Computed values

Within HSE06+D3, trigonal In2Sn25S51 (space group No. 143) is found to have a volume of 21.7 Å³ per atom.
β-Mg3As2 was studied in r²SCAN, from the elastic constants, where its longitudinal sound speed of a polycrystal equals 5.14 km/s, its shear sound speed of a polycrystal equals 2.74 km/s and its Debye temperature from the elastic constants equals 321 K.
rhombohedral ordered Sn0.5Ge0.5Se (space group No. 166) (+3% uniaxial strain parallel to [11-20]) was studied in DFT-LDA, where its calculated band gap equals 0.00 eV.
V_Sb in trigonal BaMg2Sb2 (space group No. 164) (under the most favorable growth conditions for the defect) was studied in r²SCAN+rVV10 with HSE06 band edges (remark: further charges may be stable), where its formation energy with Fermi level at valence band top (charge +3) equals 0.77 eV, its formation energy with Fermi level at valence band top (charge +2) equals 0.58 eV, its formation energy with Fermi level at valence band top (charge +1) equals 0.76 eV and its formation energy with Fermi level at valence band top (charge 0) equals 2.10 eV.
tetragonal Zn2SnGe2As2Se (space group No. 115) (temperature: 300) was studied in Boltzmann equation in PET-MAD, on a structure that the potential relaxed and DFT didn't, where its mean lattice thermal conductivity at 300 K by the Boltzmann equation in a learned potential equals 15.75 W/(m K), its lattice thermal conductivity in its best direction at 300 K by the Boltzmann equation in a learned potential equals 17.36 W/(m K), its lattice thermal conductivity in its worst direction at 300 K by the Boltzmann equation in a learned potential equals 12.52 W/(m K), its ratio of the best direction's lattice thermal conductivity to the worst's at 300 K by the Boltzmann equation in a learned potential equals 1.39, its mean lattice thermal conductivity with one isotope of each element at 300 K by the Boltzmann equation in a learned potential equals 16.56 W/(m K) and its mean width of the phonons, as a share of their frequency, at 300 K by the Boltzmann equation in a learned potential equals 0.72 %.
tetragonal Fr2AgBr4 (space group No. 139) was studied in r²SCAN+rVV10, where its field gradient Vzz (Fr) equals 1.60 ×10²¹ V/m², its field gradient's asymmetry (Fr) equals 0.00, its field gradient Vzz (Ag) equals -4.55 ×10²¹ V/m² and its field gradient's asymmetry (Ag) equals 0.00.
Within r²SCAN+U, rhombohedral HgIn2NpI6 (space group No. 146) is found to have a mean Bader charge (Hg) of -0.01 e, a mean Bader charge (In) of 0.68 e, a mean Bader charge (Np) of 1.92 e and a mean Bader charge (I) of -0.55 e.
MgZn2Se2Te (space group P3m1) was studied in r2SCAN meta-GGA, where its density equals 4.700 g/cm³, its mean distance to the nearest neighbour equals 2.522 Å, its lattice constant a equals 4.166 Å, its lattice constant c equals 10.36 Å and its mean distance from the Mg site to its 4 nearest neighbours equals 2.660 Å.
Within r²SCAN+U, monoclinic CuRuO2 (space group No. 11) is found to have a volume of 11.4 Å³ per atom.
Within r2SCAN meta-GGA, Pt2AsO6 (space group P42/mnm) is found to have a formation energy of -0.77 eV per atom.
a Co2MnGa (100)/BaZrO3 (100) stack was studied in r²SCAN+rVV10 with HSE06 band edges (remark: this method failed a lab check: a barrier's change between two metals on one substrate), where its electron barrier equals 1.59 eV and its hole barrier equals 3.08 eV.
orthorhombic C2H5N3O4S2 (space group No. 19) was studied in r²SCAN+rVV10 shifted to the HSE06 gap, where its refractive index at long wavelengths equals 1.71, its electronic permittivity equals 2.92, its refractive index at 589 nm equals 1.73, its birefringence at long wavelengths equals 0.158, its birefringence at 589 nm equals 0.176 and its Abbe number equals 37.
orthorhombic Ta3V3N10 (space group No. 38) was studied in LAK (remark: doubtful), where its electron effective mass equals 1.00 electron masses.
Within BEEF-vdW, cubic CaPd7 (space group No. 225) is found to have a density of states within about 0.4 eV of the Fermi level of 1.237 states/eV per atom.
Within PBEsol+DMFT, rhombohedral MnSe2 (space group No. 166) is found to have a calculated band gap of 0.00 eV.
monoclinic NaSeO2Cl (space group No. 11) was studied in r2SCAN meta-GGA, where its volume equals 17.0 Å³ per atom.
Within r²SCAN+U, CrO(PO4) (space group Cc) is found to have an energy above hull of 42 meV/atom and a density of 2.90 g/cm³.
orthorhombic Y2ScIn2 (space group No. 71) was studied in r2SCAN meta-GGA, where its site moments (Y) equals 0.17 μB, its site moments (Sc) equals 0.23 μB and its site moments (In) equals -0.04 μB.
Within r2SCAN meta-GGA, orthorhombic RbNa2AgO2 (space group No. 58) is found to have a volume of 18.9 Å³ per atom.
Within r²SCAN with HSE06 band edges, V_O in high-pressure clinoenstatite (MgSiO3) (frac. coords [0.12, 0.27, 0.13], Wyckoff symbol 8f) (remark: further charges may be stable) is found to have a zero phonon line (electron capture at charge +2) of 3.68 eV, a relaxation energy (electron capture at charge +2) of 3.16 eV, a mean phonon energy (electron capture at charge +2) of 21 meV, a lower bound on the Huang Rhys factor (electron capture at charge +2) of 154.1 and a classical barrier to nonradiative capture (electron capture at charge +2) of 0.02 eV.
Within HSE06 hybrid DFT, orthorhombic Hf4CN3 (space group No. 65) (remark: doubtful: it includes the strain energy of another functional's geometry) is found to have a formation energy of -1.75 eV per atom.
orthorhombic BiSeI (space group No. 62) was studied in r²SCAN+rVV10, where its electron mass (along b) equals 0.22 m_e, its electron mass (along c) equals 0.37 m_e and its electron mass (along a) equals 0.80 m_e.
tetragonal Ga2TeS2 (space group No. 109) was studied in r2SCAN meta-GGA, where its Frohlich coupling (hole) equals 1.6 and its Frohlich coupling (electron) equals 0.67.
The (001) face of monoclinic Sb2Te3 (space group No. 12) (terminated by 2 Te over Sb, from the bulk band edges) was studied in r²SCAN+rVV10, where its surface electron affinity equals 4.57 eV.